First-principles data

Calculations on Ge vacancy in Ca3Ge2P4 (P21/c) (site 4e at 0.21 0.63 0.03) with r2SCAN with HSE06 band edges yield an ε(+2/0) − Ev of 0.58 eV and an Ec − ε(+2/0) of 0.79 eV.
With DFT (r2SCAN), we obtain for triclinic CuRuF6 (P-1, No. 2) (at 300 K) a cubic anharmonicity of the forces at classical thermal amplitudes as a percentage of the harmonic term of 19, a four-phonon share of heat-carrying phonon scattering in per cent of 13 and a 100 × κC/(κP + κC) of 5.
Calculations on the (010) surface of Hf2TiN (Immm) (8.1 Å film) with DFT (r2SCAN) yield a surface energy σ of 2.01 J/m2.
With HSE06 + spin-orbit coupling, we obtain for monoclinic ZnInGaTe2Se2 (C2, No. 5) an intrinsic S at 900 K of -413 μV K⁻¹.
Calculations on triclinic MgSi2O5 (P-1, No. 2) with r2SCAN+rVV10 yield a G of 103 GPa and an elastic modulus (E) of 254 GPa.
With HISS+SOC, we obtain for a V_Te^{0} center in monoclinic ordered PbS0.2Se0.4Te0.4 (C2/m, No. 12) (30-atom cell) a calculated widest DOS gap near the Fermi level EF of 0.327 eV and a calculated E_gap (HOMO-LUMO) of 0.267 eV.
Calculations on orthorhombic SrY3In2 (Pmc2_1, No. 26) with DFT (r2SCAN) yield an avg. Bader vol. (Sr) of 21.5 Å^3, an avg. Bader vol. (Y) of 21.5 Å^3 and an avg. Bader vol. (In) of 47.4 Å^3.
With hybrid DFT (HSE06), we obtain for rhombohedral Hg7Se5Te2 (R3m, No. 160) (-1.5% biaxial strain in the (0001) plane) a calculated E_gap of 0.00 eV.